DFT results

formula, space group, case, method, result
triclinic Fe₂RhIr₆, "P-1, no. 2", -, DFT (r2SCAN), energy above the convex hull 63 meV per atom; cohesive energy 6.44 eV atom⁻¹; density of states at the Fermi level 0.91 per eV per atom; unrenormalised electronic heat capacity coefficient 19.26 mJ/(mol K²); density ρ 18.36 g/cm3; heat of formation with spin-orbit effects included -0.058 eV atom⁻¹
rhombohedral Hf₃NbAl₈, "R3m, no. 160", -, DFT (r2SCAN), energy above the convex hull 32 meV per atom; cohesive energy 4.99 eV atom⁻¹; density of states at the Fermi level 0.43 per eV per atom; unrenormalised electronic heat capacity coefficient 12.2 mJ/(mol K²); density ρ 6.97 g/cm3; heat of formation with spin-orbit effects included -0.469 eV atom⁻¹
HoCu4In, F-43m, -, DFT (r2SCAN), energy above the convex hull 0.0 meV per atom; density of states at the Fermi level 0.05 per eV per atom; unrenormalised electronic heat capacity coefficient 0.72 mJ/(mol K²); density ρ 9.72 g/cm3
Cd(H2PO4)2·2H2O, P21/c, -, r2SCAN+rVV10, vibrational entropy at 50 K 29 J/(mol K); vibrational entropy at 100 K 86 J/(mol K); vibrational entropy at 200 K 191 J/(mol K); vibrational entropy at 298 K 281 J/(mol K); vibrational entropy at 600 K 502 J/(mol K); vibrational entropy at 1000 K 708 J/(mol K)
hexagonal ZrPdAl, "P6₃/mmc, no. 194", constrained to the ZrNiAl lattice, PBEsol+DMFT, electronic heat capacity coefficient 2.838 mJ/(mol K²)
ZrAuGa, F-43m, -, DFT-PBEsol, frequency of the lowest Γ-point optical mode (negative values denote imaginary frequencies) 166.1 cm^-1; α_V/3 (300 K) 8.056 ppm/K; Grüneisen constant γ at 300 K 1.612; C_p at 300 K 72.12 J/(mol K); S(298.15 K) 106.26 J/(mol K); Δn (n_e − n_o) 0.000
hexagonal DyCo₃B₂, "P6/mmm, no. 191", -, DFT (r2SCAN), vibrational entropy at 50 K 7.2 J/(mol K); vibrational entropy at 100 K 32.4 J/(mol K); vibrational entropy at 200 K 86.4 J/(mol K); vibrational entropy at 298 K 130.8 J/(mol K); vibrational entropy at 600 K 223.8 J/(mol K); vibrational entropy at 1000 K 297.6 J/(mol K)
monoclinic PdTe₃Se₂, "P2/m, no. 10", -, PBEsol+DMFT, electronic heat capacity coefficient 4.248 mJ/(mol K²)